When ordered Ta₀.₄Nb₀.₆P (space group C2/m, #12) is calculated with PBEsol, the unit cell volume (20 atoms) is 317.9 Å³.